Calculated properties

According to PBEsol+DMFT, Ni2SiS4 (No. 227) (remark: doubtful: the run may have ended in a false, metastable or unconverged electronic or spin state) has a Sommerfeld coefficient γ of 40.194 mJ/(mol K²).
At the PBEsol+DMFT level, Zr2FeIn (No. 123) shows a Sommerfeld coefficient γ of 18.852 mJ/(mol K²).
At the PBEsol+DMFT level, Ni3AgN (No. 221) (under biaxial strain of -1.5% in the (001) plane) shows a Sommerfeld coefficient γ of 24.985 mJ/(mol K²).
At the PBEsol+DMFT level, CaLa2RhS4O2 (No. 2) shows a Sommerfeld coefficient γ of 7.56 mJ/(mol K²).
At the PBEsol+DMFT level, a (10-10)-oriented Ni6Zn2Ge surface (No. 189) (thickness t = 5.9 Å) shows a Sommerfeld coefficient γ of 31.284 mJ/(mol K²).
At the PBEsol+DMFT level, TiBrI2 (No. 40) (under uniaxial strain of +3% in the [010] direction, other dimensions fixed) shows a Sommerfeld coefficient γ of 60.08 mJ/(mol K²).
At the PBEsol+DMFT level, SmNi2P2 (Fmmm) (+1% biaxial strain in the (001) plane) shows a Sommerfeld coefficient γ of 4.490 mJ/(mol K²).
According to PBEsol+DMFT, LaFe2Al (No. 166) has a Sommerfeld coefficient γ of 89.40 mJ/(mol K²).
According to PBEsol+DMFT, Pd3AgO6 (No. 65) has a Sommerfeld coefficient γ of 11.76 mJ/(mol K²).
According to PBEsol+DMFT, Nb2WCN2 (No. 38) ([010], [001] shear strain component = +4.5%) has a Sommerfeld coefficient γ of 2.844 mJ/(mol K²).
At the PBEsol+DMFT level, MoNiAg2Al6 (Amm2) (-2% uniaxial strain along [100]) shows a Sommerfeld coefficient γ of 7.34 mJ/(mol K²).
According to PBEsol+DMFT, TaNiCo2 (P4/mmm) has a Sommerfeld coefficient γ of 20.744 mJ/(mol K²).
At the PBEsol+DMFT level, MgNi6AsP3 (Amm2) shows a Sommerfeld coefficient γ of 14.12 mJ/(mol K²).
At the PBEsol+DMFT level, NbAg4 (I4/m) shows a Sommerfeld coefficient γ of 20.250 mJ/(mol K²).
According to PBEsol+DMFT, dicobalt boride (Co2B) (No. 70) has a Sommerfeld coefficient γ of 25.674 mJ/(mol K²). In experiments on Co2B (I4/mcm), the Sommerfeld coefficient is 13.401 mJ/(mol K²).
According to PBEsol+DMFT, Cd2InVAs4 (No. 82) has a Sommerfeld coefficient γ of 1.432 mJ/(mol K²).